DFT results

Within r2SCAN meta-GGA, orthorhombic Pt-Pd-Al compound Pt₂PdAl (Fmmm) is found to have an energy above hull (E_hull) of 3 meV atom⁻¹, an atomization energy per atom of 5.47 eV per atom, a DOS at EF of 0.52 per eV per atom, an unrenormalised electronic heat capacity coefficient of 4.92 mJ/(mol K²), a theoretical density of 14.82 g/cm³ and a ΔEf with SOC of -0.686 eV per atom. tetragonal strontium palladium gallium silicide (SrPdGaSi₂) (I-4m2) was studied in r2SCAN meta-GGA, where its energy above hull (E_hull) equals 7 meV atom⁻¹, its atomization energy per atom equals 4.19 eV per atom, its DOS at EF equals 0.23 per eV per atom, its unrenormalised electronic heat capacity coefficient equals 2.75 mJ/(mol K²) and its theoretical density equals 5.68 g/cm³. Within r2SCAN meta-GGA, cubic Zr-Ni-Rh compound ZrNi₄Rh (F-43m) is found to have an energy above hull (E_hull) of 0.0 meV atom⁻¹, an atomization energy per atom of 5.33 eV per atom, a DOS at EF of 0.89 per eV per atom, an unrenormalised electronic heat capacity coefficient of 12.60 mJ/(mol K²) and a theoretical density of 9.42 g/cm³. trigonal Gd₂CoSiI₂ (P3m1) was studied in r2SCAN+rVV10, where its energy above hull (E_hull) equals 0.0 meV atom⁻¹, its atomization energy per atom equals 4.68 eV per atom, its DOS at EF equals 0.29 per eV per atom, its unrenormalised electronic heat capacity coefficient equals 4.20 mJ/(mol K²), its theoretical density equals 6.69 g/cm³ and its ΔEf with SOC equals -1.122 eV per atom. Cu2MnGaSe4 (I-42m) was studied in r2SCAN meta-GGA, where its energy above hull (E_hull) equals 12 meV atom⁻¹, its atomization energy per atom equals 3.57 eV per atom, its DOS at EF equals 0.40 per eV per atom, its unrenormalised electronic heat capacity coefficient equals 7.44 mJ/(mol K²) and its theoretical density equals 5.34 g/cm³. Within r2SCAN meta-GGA, tetragonal Ho-Zn-Sn compound HoZnSn₂ (P4/nmm) (remark: 4f levels left out) is found to have an energy above hull (E_hull) of 29 meV atom⁻¹, a DOS at EF of 0.38 per eV per atom, an unrenormalised electronic heat capacity coefficient of 3.60 mJ/(mol K²), a theoretical density of 8.50 g/cm³ and a ΔEf with SOC of -0.470 eV per atom. Within r2SCAN meta-GGA, monoclinic Y-Co compound Y₅Co₂ (C2/c) is found to have an energy above hull (E_hull) of 34 meV atom⁻¹, an atomization energy per atom of 4.33 eV per atom, a DOS at EF of 0.94 per eV per atom, an unrenormalised electronic heat capacity coefficient of 15.54 mJ/(mol K²) and a theoretical density of 5.25 g/cm³. tetragonal Ta-Ni-Ru compound Ta₂Ni₂Ru (P4/mbm) was studied in r2SCAN meta-GGA, where its energy above hull (E_hull) equals 83 meV atom⁻¹, its atomization energy per atom equals 6.59 eV per atom, its DOS at EF equals 0.60 per eV per atom, its unrenormalised electronic heat capacity coefficient equals 7.05 mJ/(mol K²), its theoretical density equals 13.78 g/cm³ and its ΔEf with SOC equals -0.291 eV per atom. Within r2SCAN meta-GGA, rhombohedral Y-Ru-Cu-Zn compound Y₄RuCu₂Zn (R-3m) is found to have an energy above hull (E_hull) of 10 meV atom⁻¹, an atomization energy per atom of 4.31 eV per atom, a DOS at EF of 0.66 per eV per atom, an unrenormalised electronic heat capacity coefficient of 12.40 mJ/(mol K²) and a theoretical density of 6.44 g/cm³. Within r2SCAN meta-GGA, cubic Gd-Tc-Ga compound Gd₂TcGa₆ (Fm-3m) is found to have an energy above hull (E_hull) of 17 meV atom⁻¹, an atomization energy per atom of 4.05 eV per atom, a DOS at EF of 0.35 per eV per atom, an unrenormalised electronic heat capacity coefficient of 7.29 mJ/(mol K²) and a theoretical density of 8.13 g/cm³. orthorhombic zirconium indium germanide (Zr₅In₂Ge₂) (Cmce) was studied in r2SCAN meta-GGA, where its energy above hull (E_hull) equals 86 meV atom⁻¹, its atomization energy per atom equals 5.16 eV per atom, its DOS at EF equals 0.54 per eV per atom, its unrenormalised electronic heat capacity coefficient equals 11.52 mJ/(mol K²) and its theoretical density equals 7.15 g/cm³. Within r2SCAN meta-GGA, monoclinic calcium scandium zirconium nitride (CaSc₂Zr₃N₆) (C2/m) is found to have an energy above hull (E_hull) of 28 meV atom⁻¹, an atomization energy per atom of 6.63 eV per atom, a DOS at EF of 0.20 per eV per atom, an unrenormalised electronic heat capacity coefficient of 5.6 mJ/(mol K²) and a theoretical density of 5.54 g/cm³. Within r2SCAN meta-GGA, cubic dysprosium rhodium carbide (DyRh₃C) (Pm-3m) is found to have an energy above hull (E_hull) of 17 meV atom⁻¹, a DOS at EF of 0.10 per eV per atom, an unrenormalised electronic heat capacity coefficient of 1.15 mJ/(mol K²) and a theoretical density of 11.28 g/cm³. Within r2SCAN meta-GGA, tetragonal Nb-Pt-Al compound Nb₂PtAl (P4/mmm) is found to have an energy above hull (E_hull) of 80 meV atom⁻¹, an atomization energy per atom of 6.11 eV per atom, a DOS at EF of 0.67 per eV per atom, an unrenormalised electronic heat capacity coefficient of 6.32 mJ/(mol K²), a theoretical density of 10.38 g/cm³ and a ΔEf with SOC of -0.579 eV per atom. Within r2SCAN meta-GGA, orthorhombic yttrium nickel rhodium silicide (Y₂NiRh₂Si₃) (Amm2) is found to have an energy above hull (E_hull) of 0.0 meV atom⁻¹, an atomization energy per atom of 5.80 eV per atom, a DOS at EF of 0.40 per eV per atom, an unrenormalised electronic heat capacity coefficient of 7.60 mJ/(mol K²) and a theoretical density of 6.47 g/cm³. tetragonal Ta-Cr-Rh compound Ta₂CrRh (P4/mmm) was studied in r2SCAN meta-GGA, where its energy above hull (E_hull) equals 66 meV atom⁻¹, its atomization energy per atom equals 6.46 eV per atom, its DOS at EF equals 0.73 per eV per atom, its unrenormalised electronic heat capacity coefficient equals 6.88 mJ/(mol K²), its theoretical density equals 14.11 g/cm³ and its ΔEf with SOC equals -0.256 eV per atom. orthorhombic La-Cu-Zn compound La₂CuZn₃ (Fmmm) was studied in r2SCAN meta-GGA, where its energy above hull (E_hull) equals 31 meV atom⁻¹, its atomization energy per atom equals 3.01 eV per atom, its DOS at EF equals 0.72 per eV per atom, its unrenormalised electronic heat capacity coefficient equals 10.20 mJ/(mol K²) and its theoretical density equals 6.73 g/cm³. Within r2SCAN meta-GGA, monoclinic copper nickel selenide (Cu₂Ni₃Se₈) (C2/m) is found to have an energy above hull (E_hull) of 44 meV atom⁻¹, an atomization energy per atom of 3.47 eV per atom, a DOS at EF of 0.40 per eV per atom, an unrenormalised electronic heat capacity coefficient of 12.2 mJ/(mol K²) and a theoretical density of 6.44 g/cm³. monoclinic Mo-Pd-Cu compound Mo₂Pd₈Cu (C2/m) was studied in r2SCAN meta-GGA, where its energy above hull (E_hull) equals 29 meV atom⁻¹, its atomization energy per atom equals 4.42 eV per atom, its DOS at EF equals 0.79 per eV per atom, its unrenormalised electronic heat capacity coefficient equals 20.6 mJ/(mol K²) and its theoretical density equals 11.38 g/cm³. Within r2SCAN meta-GGA, tetragonal Ta-Mn-Ru compound Ta₂MnRu (P4/mmm) is found to have an energy above hull (E_hull) of 24 meV atom⁻¹, an atomization energy per atom of 6.62 eV per atom, a DOS at EF of 0.46 per eV per atom, an unrenormalised electronic heat capacity coefficient of 4.40 mJ/(mol K²), a theoretical density of 14.45 g/cm³ and a ΔEf with SOC of -0.276 eV per atom. Within r2SCAN meta-GGA, rhombohedral ytterbium sulfide (Yb₂S₃) (R-3c) is found to have an energy above hull (E_hull) of 96 meV atom⁻¹, an atomization energy per atom of 4.57 eV per atom, a DOS at EF of 0.38 per eV per atom, an unrenormalised electronic heat capacity coefficient of 4.45 mJ/(mol K²), a theoretical density of 6.03 g/cm³ and a ΔEf with SOC of -2.032 eV per atom. When it is measured, the density is 6.04 g/cm³ (rhombohedral, theoretical density). Within r2SCAN meta-GGA, monoclinic Zn-Ga-Al compound Zn₂Ga₃Al₄ (C2/m) is found to have an energy above hull (E_hull) of 80 meV atom⁻¹, an atomization energy per atom of 2.79 eV per atom, a DOS at EF of 0.34 per eV per atom, an unrenormalised electronic heat capacity coefficient of 7.29 mJ/(mol K²) and a theoretical density of 5.16 g/cm³. tetragonal Ca-Mg-Au compound CaMg₄Au₂ (P4₂/mnm) was studied in r2SCAN meta-GGA, where its energy above hull (E_hull) equals 19 meV atom⁻¹, its atomization energy per atom equals 2.78 eV per atom, its DOS at EF equals 0.38 per eV per atom, its unrenormalised electronic heat capacity coefficient equals 6.30 mJ/(mol K²), its theoretical density equals 5.75 g/cm³ and its ΔEf with SOC equals -0.537 eV per atom. hexagonal Eu-Ni-Cu compound EuNi₂Cu₃ (P6/mmm) was studied in r2SCAN meta-GGA, where its energy above hull (E_hull) equals 26 meV atom⁻¹, its atomization energy per atom equals 3.97 eV per atom, its DOS at EF equals 0.94 per eV per atom, its unrenormalised electronic heat capacity coefficient equals 13.26 mJ/(mol K²) and its theoretical density equals 8.87 g/cm³.